Computed values

PBEsol predicts that MoNiTi2 (space group P4/mmm) has a volume of the conventional unit cell (4 atoms) of 56.98 Å³.